BaNbVO6 (Pc) by DFT (r2SCAN) → mass density 5.14 g/cm3, crystal binding energy relative to isolated atoms 6.30 eV/atom